Computed values

Na2OsNbO6 (C2/m); r²SCAN; conventional cell volume 229.6 Å³; number of formula units Z 2
monoclinic MnPt2Se6 (C2/m); r²SCAN+rVV10; conventional cell volume (Z = 2) 380.5 Å³
CaScAl6 (P4/mmm); r²SCAN; conventional cell volume 146.0 Å³; number of atoms in the cell 8; volume per atom 18.25 Å³
monoclinic Sr2Rh2Ge (C2/c); r²SCAN; conventional cell volume 456.6 Å³; number of atoms in the cell 20
B2In2PAs3 (Cm); r²SCAN; conventional cell volume 320.5 Å³; number of formula units Z 2; volume per atom 20.03 Å³
RuO2 (P42/mnm); AM05; conventional cell volume 61.95 Å³; number of atoms in the cell 6
orthorhombic CrWO4 (Immm); r²SCAN; conventional cell volume (24 atoms) 251.5 Å³; volume per atom 10.48 Å³
rhombohedral CaIrGaZn (R3m); optB88-vdW; conventional cell volume (hexagonal axes, 12 atoms) 250.0 Å³
tetragonal Fe4Zn (I4/m); r²SCAN; conventional cell volume 121.4 Å³; number of formula units Z 2
tetragonal Sr2ZrTiO6 (I4/m); GGA-PBE; conventional cell volume (20 atoms) 266.5 Å³
monoclinic Li2FeO3 (C2); r²SCAN; conventional cell volume 201.1 Å³; number of formula units Z 4
monoclinic LuAg3Br6 (P2/m); r²SCAN+rVV10; conventional cell volume 2201 Å³; number of atoms in the cell 80
trigonal Y3PdHg2 (P-3m1); HSE; conventional cell volume 145.3 Å³; number of formula units Z 1
orthorhombic Pd5Hf (Cmmm); r²SCAN; conventional cell volume 186.7 Å³; number of atoms in the cell 12
tetragonal SrSnN2 (I-42d); GGA-PBEsol; conventional cell volume (Z = 4) 268.2 Å³
cubic Mg3HgTe4 (P-43m); HSE; conventional cell volume 272.7 Å³; number of formula units Z 1